DFT results

LaCu2CmO4 (P-3m1) by r2SCAN meta-GGA → total magnetic moment 0.00 μB per formula unit
CaPd4Sn12 (Im-3, cubic) by r2SCAN meta-GGA → average atomic basin volume of calcium from Bader analysis 16.7 Å3, average atomic basin volume of palladium from Bader analysis 21.9 Å3, average atomic basin volume of tin from Bader analysis 26.5 Å3
amorphous Si–C–H (67 at.% Si, 13 at.% C and 20 at.% H, 2.402 g/cc) by r2SCAN+rVV10 (remark: a learned potential made the glass; the alloy has partly unmixed) → harmonic phonon specific heat at 500 K 0.965 kJ/(kg K), harmonic phonon specific heat at 600 K 1.01 kJ/(kg K)
(100) ordered Mg0.25Zn0.75S surface (P-43m, cubic), outermost layer half a plane of Zn, subsurface 2 S by r2SCAN meta-GGA → isotropic surface stress f (tensile positive) -0.5 N/m
ordered Mg3In0.5Ga0.5 (P4/mmm, tetragonal) by r2SCAN meta-GGA → ⟨q_Bader⟩(Mg) 1.13 e, ⟨q_Bader⟩(In) -3.20 e, ⟨q_Bader⟩(Ga) -3.57 e
Pd6AuSn (C2/m, monoclinic) by r2SCAN meta-GGA → bare plasma frequency ωpl 5.11 eV, √⟨v_F²⟩ 5.26 ×10⁵ m/s, product of electrical resistivity ρ and carrier mean free path λ 11.1 ×10⁻¹⁶ Ω m², minimum unscreened plasma frequency 5.00 eV, ωp,max 5.23 eV, resistivity–mean free path product along the best axis 10.6 ×10⁻¹⁶ Ω m²
half-Heusler NiZnSb by r2SCAN meta-GGA → theoretical band gap 0.00 eV
Na2LiAsS4 (I-42m) by HSE06 hybrid DFT → theoretical band gap 2.72 eV
Y2Co2Sn (C2/c, monoclinic) by r2SCAN meta-GGA → theoretical E_gap with SO coupling 0.00 eV
In3GaO6 (R-3), Ga on In's site by DD-RSH-CAM → transition level ε(2+/0) measured from the VBM 1.70 eV, transition level ε(2+/0) measured down from the CBM 2.40 eV
PtAuZn2 (P4/mmm, tetragonal) by r2SCAN meta-GGA → Pt 5d PDOS per atom integrated over occupied states 9.3, centre of gravity of the occupied Pt 5d states with respect to the Fermi energy -3.73 eV, Au 5d PDOS per atom integrated over occupied states 9.8, centre of gravity of the occupied Au 5d states with respect to the Fermi energy -5.26 eV, Zn 3d PDOS per atom integrated over occupied states 10, centre of gravity of the occupied Zn 3d states with respect to the Fermi energy -7.81 eV
RbBS2O8 (P4/ncc, tetragonal) by r2SCAN meta-GGA → O 2p PDOS per atom integrated over occupied states 4.8, occupied O 2p band center relative to the valence band maximum -2.84 eV
RbKSeS (P3m1, trigonal) by r2SCAN+rVV10 → electric field gradient Vzz at Rb -0.149 ×10²¹ V/m², EFG asymmetry parameter η at the Rb site 0.00, magnitude of e²qQ/h at the Rb site 0.481 MHz, highest pure quadrupole resonance frequency of rubidium 0.241 MHz, electric field gradient Vzz at K 0.78 ×10²¹ V/m², EFG asymmetry parameter η at the K site 0.00
K3SbS4 (Cmc21) by r2SCAN+rVV10 → hole effective mass along a 1.5 mₑ, hole effective mass along [001] 2.3 mₑ, hole effective mass along b 2.6 mₑ
Zn2SiS4 (I-4, tetragonal), temperature: 600, bands: hse06, carriers: holes, doping: 19 by AMSET without the carriers' screening of phonons (r2SCAN's bands fitted to HSE06's, with spin-orbit coupling) → p-type Seebeck coefficient S (10¹⁹ cm⁻³, 600 K, AMSET) 489 μV K⁻¹, maximum p-type power factor at 600 K from AMSET 9.5 μW/(cm K²), p-type PF_max (AMSET, best axis, 600 K) 11.3 μW/(cm K²), ratio of the maximum p-type power factor along the best axis to the worst-axis power factor at the same carrier concentration (AMSET, 600 K) 1.5, dimensionless figure of merit at 600 K, optimized over hole concentration, for an assumed phonon thermal conductivity 0.38
Sc3ZrO6 (P2_1/m, monoclinic), substitutional nitrogen impurity at the oxygen site (site 2 of 6), 1 in every 24 substituted by DFT (PBEsol) → electronic density of states near the Fermi level (within about 0.4 eV) 0.073 states/eV per atom